DFT results

Task: estimate the DFT (r2SCAN) result for K2CdCr2O8·2H2O (P-1).
Answer: mean on site force constant (K) 42 N/m, mean on site force constant (Cd) 142 N/m, mean on site force constant (Cr) 1005 N/m, mean on site force constant (O) 316 N/m and mean on site force constant (H) 245 N/m

Q: What does DFT (r2SCAN) give for a (11-22)-oriented YbGa2N2 surface (P6_3/mmc)?
A: The surface energy is 1.32 J/m².

Q: What does vdW-DF3-opt2 give for Hf2MoAu (P4/mmm)?
A: The volume is 18.4 Å³ per atom.

Task: estimate the DFT (r2SCAN) result for YPtAl2 (Cmcm).
Answer: mean Bader basin volume (Y) 15.8 Å³, mean Bader basin volume (Pt) 36.1 Å³ and mean Bader basin volume (Al) 12.1 Å³